First-principles data

monoclinic Pt2Co2Mn (C2/m, monoclinic)
functional: r²SCAN
unit cell volume: 136.5 Å³
number of atoms in the cell: 10
volume per atom: 13.65 Å³

orthorhombic C4H9Br2NO2 (P2_12_12_1, orthorhombic)
functional: r²SCAN+rVV10
volume of the conventional unit cell (Z = 4): 833.8 Å³

tetragonal AlZn2PN4 (I-4, tetragonal)
functional: optB88-vdW
cell volume (16 atoms): 171.4 Å³
volume per atom: 10.71 Å³

orthorhombic platinum silicide (Pnma, orthorhombic)
functional: r²SCAN-L
unit cell volume (Z = 4): 123.1 Å³

Na2SnF6 (P-31m)
functional: PET-MAD-S 1.6 (machine-learned potential)
unit cell volume: 120.4 Å³
number of formula units Z: 1

tetragonal ordered W0.5Mo0.5Ru (I4/mmm, tetragonal)
functional: PET-OMAD-S (machine-learned potential)
unit cell volume (8 atoms): 115.5 Å³

monoclinic In6P2As3Sb (Cm, monoclinic)
functional: GGA-PBEsol
cell volume: 676.1 Å³
number of atoms in the cell: 24
volume per atom: 28.17 Å³

tetragonal ordered Zr0.5Ti0.5O2 (I4_1/amd, tetragonal)
functional: BLYP
cell volume (24 atoms): 310.4 Å³
volume per atom: 12.93 Å³

Bi2Sn3Sb6 (R3m)
functional: GGA-PBEsol
unit cell volume (hexagonal axes, 33 atoms): 983.4 Å³
volume per atom: 29.80 Å³

kesterite Cu2ZnGeS4 (I-4)
functional: HISS
unit cell volume (Z = 2): 298.8 Å³
volume per atom: 18.68 Å³

monoclinic Al6Cu4CoNi (P2/m, monoclinic)
functional: LDA
unit cell volume: 151.2 Å³
number of atoms in the cell: 12

tetragonal Hf4N5 (I4/m, tetragonal)
functional: r²SCAN
unit cell volume (Z = 2): 225.9 Å³

tetragonal ZnAg2 (I4/mmm, tetragonal)
functional: HSE
unit-cell volume (6 atoms): 99.82 Å³

orthorhombic ordered Sn0.25Si0.75C (Pmm2, orthorhombic)
functional: PBE+D3(BJ)
cell volume (8 atoms): 93.54 Å³

tetragonal In4KAs3Se2 (P-4m2, tetragonal)
functional: r²SCAN+rVV10
volume of the conventional unit cell (Z = 1): 288.1 Å³

cubic Zn4Te3Se (P-43m, cubic)
functional: GGA-PBEsol
unit cell volume: 212.2 Å³
number of formula units Z: 1

cubic CdPtBa2C6 (Fm-3m, cubic)
functional: MACE-MPA-0 (machine-learned potential)
volume of the unit cell (Z = 4): 716.2 Å³

hexagonal cadmium telluride
functional: r²SCAN
cell volume V (Z = 2): 141.2 Å³

tetragonal GaCoGe (P4/nmm, tetragonal)
functional: SevenNet-0 (machine-learned potential)
unit cell volume (6 atoms): 87.55 Å³
volume per atom: 14.59 Å³

cubic ReSTe (F-43m, cubic)
functional: PET-OMat-S (machine-learned potential)
cell volume: 1045 Å³
number of formula units Z: 16

tetragonal Sn2Cu5 (P4/mmm, tetragonal)
functional: GGA-PBEsol
unit-cell volume (7 atoms): 106.8 Å³

CrNb9 (P4/mmm)
functional: GGA-PBEsol
cell volume (Z = 1): 168.1 Å³
volume per atom: 16.81 Å³

monoclinic AgBSeS (Cc, monoclinic)
functional: vdW-DF3-opt1
unit cell volume (Z = 4): 314.2 Å³

PtS2 (P-3m1)
functional: PBE+D3(BJ)
unit-cell volume (3 atoms): 51.84 Å³